First-principles data

Q: What does r2SCAN+rVV10 give for WSn3S2Se6 (space group P3m1, No. 156)?
A: The volume of the conventional unit cell (12 atoms) is 283.6 Å³ and the volume per atom is 23.63 Å³.

Task: estimate the SevenNet-0+D3(BJ) (machine-learned potential) result for α-KrF2.
Answer: volume of the conventional unit cell 120.7 Å³ and number of formula units Z 2

Q: What does r2SCAN+U give for magnesium vanadium oxide (Mg2VO3) (space group P-3m1, No. 164)?
A: The volume of the conventional unit cell (Z = 1) is 57.24 Å³.

Task: estimate the SCAN+rVV10 result for AgAuN2O6 (space group P2) (remark: doubtful: it relaxed to a cell whose proportions differ from the given one's by over 8%).
Answer: volume of the conventional unit cell 128.9 Å³, number of formula units Z 1 and volume per atom 12.89 Å³

Q: What does PBEsol give for Cs3H2F (space group Immm, No. 71)?
A: The volume of the conventional unit cell is 345.9 Å³, the number of atoms in the cell is 12 and the volume per atom is 28.83 Å³.

Task: estimate the r2SCAN+U result for Ni2O3 (space group R-3).
Answer: volume of the conventional unit cell (hexagonal axes, Z = 6) 272.7 Å³ and volume per atom 9.090 Å³

Q: What does PET-OMat-S (machine-learned potential) give for intermetallic Au3AgSn3 (space group R-3, No. 148)?
A: The volume of the conventional unit cell (hexagonal axes) is 1032 Å³, the number of atoms in the cell is 42 and the volume per atom is 24.56 Å³.

Task: estimate the r2SCAN result for D1a WNi4.
Answer: volume of the conventional unit cell (10 atoms) 113.6 Å³ and volume per atom 11.36 Å³

Task: estimate the r2SCAN+D3(BJ) result for BSi2P (space group I-42d, No. 122).
Answer: volume of the conventional unit cell (Z = 4) 240.9 Å³

Q: What does PBE+D3(BJ) give for W2S3Se (space group P-6m2)?
A: The volume of the conventional unit cell (12 atoms) is 215.9 Å³.

Task: estimate the PBEsol result for ruthenium tungsten niobium oxide (RuW2NbO8) (space group Cmmm, No. 65).
Answer: volume of the conventional unit cell (Z = 2) 263.2 Å³

Q: What does HSE06 give for barium samarium zinc oxide (BaSm2ZnO5) (space group Pnma, No. 62)?
A: The volume of the conventional unit cell (36 atoms) is 524.9 Å³ and the volume per atom is 14.58 Å³.

Task: estimate the r2SCAN result for intermetallic Y2MgCu3 (space group P-3m1, No. 164).
Answer: volume of the conventional unit cell (Z = 2) 228.8 Å³

Q: What does PET-MAD-S 1.6 (machine-learned potential) give for Cs4KNaAt6 (space group C2/m, No. 12) (remark: doubtful: it relaxed to a cell whose proportions differ from the given one's by over 8%)?
A: The volume of the conventional unit cell (Z = 2) is 1344 Å³ and the volume per atom is 55.98 Å³.

Q: What does PBEsol give for lithium silver selenide (LiAgSe) (space group P2_1, No. 4)?
A: The volume of the conventional unit cell (Z = 4) is 217.9 Å³.

Task: estimate the PBEsol result for Cu2ClI (space group P3m1, No. 156).
Answer: volume of the conventional unit cell 89.70 Å³ and number of formula units Z 1

Q: What does r2SCAN give for GaHBr (space group C2/m, No. 12)?
A: The volume of the conventional unit cell is 345.0 Å³ and the number of formula units Z is 4.

Task: estimate the SevenNet-l3i5 (machine-learned potential) result for iron aluminum gallium germanide (Fe2AlGaGe2) (space group P4mm, No. 99).
Answer: volume of the conventional unit cell (6 atoms) 87.48 Å³ and volume per atom 14.58 Å³

Task: estimate the r2SCAN result for lithium magnesium titanium nitride (Li2MgTi2N4) (space group P-4m2, No. 115).
Answer: volume of the conventional unit cell 99.18 Å³, number of formula units Z 1 and volume per atom 11.02 Å³

Q: What does r2SCAN+rVV10 give for intermetallic PdAuBi3 (space group Pm, No. 6)?
A: The volume of the conventional unit cell is 508.8 Å³ and the number of atoms in the cell is 20.

Task: estimate the MACE-MPA-0 (machine-learned potential) result for Cr3C2 (space group Pnma).
Answer: volume of the conventional unit cell (Z = 4) 171.1 Å³

Task: estimate the PET-OMat-S (machine-learned potential) result for Ni3PdPt4Bi8 (space group P-3m1).
Answer: volume of the conventional unit cell (Z = 1) 354.4 Å³

Q: What does r2SCAN+D3(BJ) give for SnPt2SSe5 (space group P3m1, No. 156)?
A: The volume of the conventional unit cell (Z = 1) is 200.5 Å³.

Task: estimate the PBEsol result for CoPdSi2 (space group P21).
Answer: volume of the conventional unit cell (Z = 2) 97.34 Å³

Task: estimate the r2SCAN+rVV10 result for cadmium sulfide (CdS) (space group R3m, No. 160).
Answer: volume of the conventional unit cell (hexagonal axes) 901.1 Å³ and number of atoms in the cell 36

Q: What does PBEsol give for Rb3Na2I5 (space group Immm)?
A: The volume of the conventional unit cell is 801.4 Å³, the number of formula units Z is 2 and the volume per atom is 40.07 Å³.

Task: estimate the PBE+D3(BJ) result for cadmium selenide (CdSe5) (space group Pmn2_1, No. 31).
Answer: volume of the conventional unit cell 383.3 Å³ and number of atoms in the cell 12

Q: What does LDA give for tetragonal spinel LiZnNbO4 (space group P4322)?
A: The volume of the conventional unit cell is 295.1 Å³ and the number of atoms in the cell is 28.

Task: estimate the HSE06 result for calcium zinc telluride (CaZn5Te6) (space group P-31m, No. 162).
Answer: volume of the conventional unit cell (Z = 1) 303.5 Å³

Task: estimate the PBE result for yttrium scandium indium nitride (Y2ScInN4) (space group Cm, No. 8).
Answer: volume of the conventional unit cell (16 atoms) 217.1 Å³ and volume per atom 13.57 Å³

Task: estimate the r2SCAN+rVV10 result for spinel MgCr2O4.
Answer: volume of the conventional unit cell 574.6 Å³ and number of formula units Z 8

Task: estimate the LDA result for LiTaO3 (space group C2/m).
Answer: volume of the conventional unit cell (20 atoms) 229.0 Å³